Q: What does r2SCAN-L give for PtCr2B2 in Immm, #71 (fixed Cr2NiB2 cell)?
A: The D(E) averaged from about 0.2 eV below to about 0.2 eV above E_F is 0.635 states/eV per atom.

Q: What does r2SCAN+rVV10 give for Ga2RaGeSe6 in P1, #1?
A: The heat of formation is -0.99 eV/atom.

Q: What does r2SCAN meta-GGA give for Al2CoNi2FeMn2 in P-4m2, #115 (remark: doubtful: the cells may be in different spin or electronic states, so their differences needn't come from the stated change)?
A: The net magnetic moment μ is 1.13 μB/atom.

Task: estimate the r2SCAN meta-GGA result for Al2Pd9Hf in P4/mmm, #123.
Answer: absorption cross section per unit volume of a small sphere in water from 400 to 700 nm 12 μm²/μm³ and absorption cross section per unit volume of a small sphere in water from 700 to 1350 nm 4.6 μm²/μm³

Task: estimate the r2SCAN with HSE06 band edges result for a substitutional La impurity at the Sr site in VSr2N3 in C2/c, #15 (Wyckoff position 8f (0.25, 0.11, 0.42), at the chemical potential limit most favorable to the defect) (remark: further charges may be stable).
Answer: energy of defect formation with the Fermi level at the gap centre -1.17 eV

Q: What does EAM (force field) give for AgNiTi4 in Cmmm, #65 (fixed Ti4PdAg cell) (remark: doubtful: it relaxed to a cell whose proportions differ from the given one's by over 8%)?
A: The lowest ω_opt(Γ) (< 0 if imaginary) is 119.3 cm⁻¹.

Q: What does r2SCAN+rVV10 give for PbMo2O5(SeO3)2 in P-1?
A: The bulk elastic modulus is 42 GPa.

Task: estimate the r2SCAN meta-GGA result for Al2ZnAg in C2/m, #12.
Answer: ⟨V_Bader⟩(Ag) 21.0 Å^3, ⟨V_Bader⟩(Zn) 16.8 Å^3 and ⟨V_Bader⟩(Al) 13.0 Å^3

Task: estimate the r2SCAN with HSE06 band edges result for the InGaAs2(110)/WN interface (remark: this method failed its lab check).
Answer: n-type barrier height -0.30 eV and p-type barrier height 0.82 eV

Task: estimate the r2SCAN + SOC result for conduction electrons in Sb2SeS2 in R-3m, #166 (remark: The undoped crystal's own electrons and holes change the coefficient by 10 μV/K or more up to 10¹⁸ per cm³ at 600 K and up to 10¹⁹ at 900 K, and the second set's often at heavier doping and lower temperature too. Those values hang on the gap, and on giving electrons and holes the same relaxation time. r2SCAN usually makes a gap too narrow. HSE06 gives these bands a gap of 0.76 eV).
Answer: thermoelectric power (TEP) at 300 K with doping of 1e+18 per cubic centimetre -373 μV/K, thermoelectric power (TEP) at 300 K with doping of 1e+19 per cubic centimetre -191 μV/K and thermoelectric power (TEP) at 300 K with doping of 1e+20 per cubic centimetre -54 μV/K

Task: estimate the r2SCAN with HSE06 band edges result for a substitutional N impurity at the O site in TiBa2Si2O8 in P4bm, #100 (Wyckoff position 2b at (0.5, 0, 0.37), most favourable chemical potential limit for the defect).
Answer: energy of defect formation with the Fermi level at the gap centre 1.77 eV

Q: What does HSE06 + SOC give for p-type carriers in Y2Te4O11 in C2/c, #15?
A: The thermoelectric power (TEP) at 300 K with doping of 1e+18 per cubic centimetre is 638 μV/K, the thermoelectric power (TEP) at 300 K with doping of 1e+19 per cubic centimetre is 441 μV/K, the thermoelectric power (TEP) at 300 K with doping of 1e+20 per cubic centimetre is 253 μV/K and the thermoelectric power (TEP) at 300 K with doping of 1e+21 per cubic centimetre is 96 μV/K.

Task: estimate the r2SCAN meta-GGA result for Zn3Au2Gd in P6/mmm, #191.
Answer: absolute value of eQV_zz/h at the zinc nucleus 12.3 MHz and highest Zn NQR frequency 3.25 MHz

Q: What does r2SCAN+rVV10 give for LuOI in P4/nmm?
A: The V_zz(Lu) is 21.0 ×10²¹ V/m², the asymmetry parameter η of the Lu EFG tensor is 0.00, the absolute value of eQV_zz/h at the lutetium nucleus is 1773 MHz, the highest Lu NQR frequency is 380 MHz, the V_zz(O) is 0.57 ×10²¹ V/m² and the asymmetry parameter η of the O EFG tensor is 0.00.

Task: estimate the r2SCAN+rVV10 with HSE06 band edges result for a substitutional La impurity at the Ca site in CaBa2Te3 in P-3m1, #164.
Answer: N_unpaired (q = +1) 0.00 and N_unpaired (q = 0) 1

Task: estimate the r2SCAN+rVV10 with HSE06 band edges result for Na2HgO2(001) (I4/mmm) on a Cs2PbCl6(100) (Fm-3m) substrate.
Answer: hole barrier from Na2HgO2 into Cs2PbCl6 1.48 eV and electron barrier from Cs2PbCl6 into Na2HgO2 1.84 eV

Task: estimate the r2SCAN meta-GGA result for Ga2AuPd in C2/m, #12.
Answer: plasma frequency 7.55 eV, RMS Fermi velocity 10.3 ×10⁵ m/s, resistivity–mean free path product (ρλ) 9.47 ×10⁻¹⁶ Ω m², lowest plasma frequency ω_p 5.73 eV, largest principal value of ω_p 8.94 eV and figure of merit ρλ along the optimal transport axis 6.95 ×10⁻¹⁶ Ω m²

Q: What does r2SCAN meta-GGA give for Cu2SiSe3 in Cmc21 (at 600 K)?
A: The lattice thermal conductivity (κ_l) along [100] is 1.9 W m-1 K-1, the LTC along the b-axis is 1.8 W m-1 K-1 and the lattice thermal conductivity along the c axis is 2.1 W m-1 K-1.

Task: estimate the MACE-MPA-0 (machine-learned potential) result for CdHgTe2 in R3m.
Answer: heat of formation -0.34 eV/atom

Task: estimate the r2SCAN meta-GGA result for TcAgRbF6 in P-31c, #163.
Answer: heat of formation -2.36 eV/atom

Q: What does r2SCAN meta-GGA give for Na2BaPbO4 in I-42m?
A: The electron polaron coupling constant α is 2.54, the electron-polaron binding energy E_b is 112 meV, the electron polaron mass is 0.85 m0, the Frohlich coupling strength for holes is 6.97 and the effective LO phonon energy ħω_LO is 43 meV.

Task: estimate the r2SCAN meta-GGA result for ScInCu2O4 in C2/m, #12 (fixed Cu2InAlO4 cell).
Answer: avg. NN distance r_NN 1.858 Å and mean distance between the scandium site and the 6 closest atoms 2.057 Å

Q: What does r2SCAN meta-GGA give for ZnZr2Ge2 in C2/m, #12?
A: The unscreened plasma energy of the conduction electrons is 2.18 eV, the lowest unscreened intraband plasma energy over electric-field directions is 1.80 eV, the lowest plasmon frequency is 17.09 eV, the absorptance averaged over the solar spectrum in the opaque limit is 46 %, the daylight transmittance of a 10 nm film is 23 % and the hyperbolic bandwidth is 0.00 eV.

Task: estimate the r2SCAN+rVV10 result for AuSeO4 in P-1, #2.
Answer: electron effective mass along an axis tilted 27 degrees from [1−11] 1.2 m0, electron effective mass along an axis tilted 10 degrees from [10−1] 4.5 m0 and m_e* at 16° from the (010) plane normal 42 m0